Computed values

Li₂BaEuSb₂ [P-3m1] by r2SCAN+rVV10 => cell volume V 171.7 Å³, number of atoms in the cell 6